Task: estimate the r2SCAN+U+rVV10 result for Cr1 O3 V1 (space group R3c, #161) (remark: the magnetic order is undecided).
Answer: total magnetic moment 0.00 μB per formula unit

Q: What does r2SCAN+rVV10 give for YCrB4 (space group Pbam)?
A: The total magnetic moment is 0.00 μB per formula unit.